Calculated properties

Cs24Pr7TiO24 (space group Cm) by r2SCAN0 → mass density 4.91 g/cm^3, E_hull (compound itself excluded from the hull) 86 meV atom⁻¹
Sr4Al6PoO12 (space group I-43m, No. 217) by r2SCAN → computed VBM–CBM gap 2.8 eV
CsBa2Co2F11 (space group I-4m2, No. 119) by r2SCAN+U → E_f -3.1 eV atom⁻¹
TlLi2BiCl6 (space group R-3, No. 148), under an applied pressure of 0.5 GPa by SCAN0 → computed Eg (direct) 5.080 eV
K3OCl (space group Pnma, No. 62) by r2SCAN+rVV10 → mass density 2.14 g/cm^3, E_hull (compound itself excluded from the hull) 24 meV atom⁻¹, E_coh per atom 3.01 eV atom⁻¹
VCrCoPt (space group Pmmm, No. 47) by r2SCAN → computed VBM–CBM gap 0.0 eV
Ga2TeSe2 (space group Cc, No. 9) by r2SCAN+rVV10 → elastic constant C44 21.2 GPa, elastic constant C55 16.5 GPa, elastic constant C66 25.4 GPa, elastic constant C15 -2.4 GPa, elastic constant C25 0.6 GPa, elastic constant C35 -3.5 GPa
MgGeP2 (001)/SnO (001) interface by r2SCAN+rVV10 → minimum atom–atom distance between film and substrate 2.40 Å
Cs5Nb2S4Cl9 (space group Immm, No. 71), n-type carriers by HSE06+SOC (remark: The electrons are so heavy that they may hop rather than move in bands, which the calculation assumes) → maximum power factor divided by relaxation time at 300 K 6.1 ×10¹⁰ W/(m K² s), maximum power factor divided by relaxation time at 600 K 8.0 ×10¹⁰ W/(m K² s), maximum power factor divided by relaxation time at 900 K 8.2 ×10¹⁰ W/(m K² s)
Cu3Ag (space group R-3m, No. 166) by r2SCAN → reflectivity at 450 nm 55 %, reflectivity at 550 nm 68 %, reflectivity at 633 nm 76 %, reflectivity at 650 nm 79 %
Ti3Ga2O (space group P4132, No. 213), point defect Al_Ga, site fraction 1/8 by r2SCAN → substitutional energy 0.0 eV
WRe2S5Te (space group Cm, No. 8) by HSE06+D3(BJ) (remark: doubtful) → computed Eg (direct) 0.886 eV